First-principles data

- Ca2Rh5AlSi2 (P4/mbm): r2SCAN magnitude of e²qQ/h at the Al site 4.86 MHz, highest ν_NQR(Al) 1.46 MHz, principal EFG component Vzz at the Si site 0.41 ×10²¹ V/m², silicon electric field gradient (EFG) asymmetry parameter 0.07
- CsScSnI6 (P312): r2SCAN+rVV10 magnitude of e²qQ/h at the Sc site 1.44 MHz, highest ν_NQR(Sc) 0.308 MHz, principal EFG component Vzz at the Sn site 0.039 ×10²¹ V/m², tin electric field gradient (EFG) asymmetry parameter 0.00, principal EFG component Vzz at the I site -21.5 ×10²¹ V/m², iodine electric field gradient (EFG) asymmetry parameter 0.34